{"compound": "TiVO4", "space_group": "Cmmm", "method": "r2SCAN+U", "nearest-neighbour bond length d(V–O) [Å]": 1.90, "nearest-neighbour bond length d(Ti–O) [Å]": 1.95}
{"compound": "monoclinic Na2MoReO6", "space_group": "P2_1/c", "method": "r2SCAN+U", "hole effective mass perpendicular to the ab plane [m_e]": 0.84, "hole eff. mass (a direction) [m_e]": 2.8, "effective hole mass parallel to b [m_e]": 3.1}
{"compound": "monoclinic Hg2(AsO4)F", "space_group": "C2/c", "system": "mercury vacancy defect (VHg), at (0.15, 0.39, 0.84), Wyckoff 8f", "method": "r2SCAN with HSE06 band edges", "trap level Et − Ev (2−/−) [eV]": 1.13, "trap depth Ec − Et (2−/−) [eV]": 1.07}
{"compound": "tetragonal WTi2Pt", "space_group": "P4/mmm", "method": "DFT-PBEsol", "remark": "without LO-TO splitting", "highest phonon wavenumber at q = 0 (without LO–TO splitting) [1/cm]": 284}
{"compound": "CClN", "space_group": "I4mm", "system": "at 3 GPa", "method": "DFT-r2SCAN", "CBM effective mass [m_e]": 1.11}
{"compound": "monolayer ZrSe2 stacked on monolayer HfSeS", "method": "r2SCAN+rVV10 with HSE06 band edges", "remark": "this method failed a lab check: barrier for holes", "Ev(HfSeS) - Ev(ZrSe2) [eV]": -0.157}
{"compound": "tetragonal Zr4BN", "space_group": "I-4m2", "method": "DFT-r2SCAN", "net spin moment [Bohr magnetons per atom]": 0.0}
{"compound": "L12 TiRh3", "system": "+3% [111] uniaxial strain", "method": "DFT-r2SCAN", "electronic density of states near the Fermi level (within about 0.2 eV) [states/eV per atom]": 0.883, "avg. Fermi velocity vF [10⁵ m/s]": 4.184, "E_strained − E_unstrained [meV/atom]": 16.25, "σ_uniaxial (tensile > 0) [GPa]": 12.06}
{"compound": "TiMoF6", "space_group": "C2/m", "method": "r2SCAN+U", "Vzz at the Ti nucleus [×10²¹ V/m²]": 8.09, "EFG asymmetry parameter η at the Ti site": 0.01, "absolute value of eQV_zz/h at the titanium nucleus [MHz]": 48.3, "highest nuclear quadrupole resonance frequency of titanium [MHz]": 10.3, "Vzz at the Mo nucleus [×10²¹ V/m²]": 3.82, "EFG asymmetry parameter η at the Mo site": 0.01}
{"compound": "CrIrP", "space_group": "Pnma", "method": "DFT-r2SCAN", "maximum spin moment within an atomic sphere [μB]": 3.15, "relative energy of the lowest-lying non-altermagnetic spin structure (lowest altermagnet taken as zero) [meV per magnetic atom]": -74}
{"compound": "tetragonal LaYIr4Si4", "space_group": "P4/mmm", "method": "DFT-r2SCAN", "Vzz at the La nucleus [×10²¹ V/m²]": -8.36, "EFG asymmetry parameter η at the La site": 0.00, "absolute value of eQV_zz/h at the lanthanum nucleus [MHz]": 41.6, "highest nuclear quadrupole resonance frequency of lanthanum [MHz]": 8.92, "Vzz at the Y nucleus [×10²¹ V/m²]": -3.65, "EFG asymmetry parameter η at the Y site": 0.00}
{"compound": "Pd2Pt", "space_group": "P-3m1", "method": "optB86b-vdW", "volume per atom [Å³ per atom]": 15}